| Compound | Space group | Functional | Result |
|---|---|---|---|
| double perovskite NaBa2IO6 | - | r2SCAN+rVV10 | volume of the conventional unit cell (40 atoms) 572.0 Å³; volume per atom 14.30 Å³ |
| CrSi2 | I4/mmm | DFT (LDA) | volume of the conventional unit cell 68.22 Å³; number of formula units Z 2 |
| tetragonal Pt2NiSn | P4/mmm | DFT (LDA) | volume of the conventional unit cell (4 atoms) 58.77 Å³ |
| rhombohedral BeZn3Se4 | R3m | PET-OMat-S (machine-learned potential) | volume of the conventional unit cell (hexagonal axes) 529.2 Å³; number of atoms in the cell 24; volume per atom 22.05 Å³ |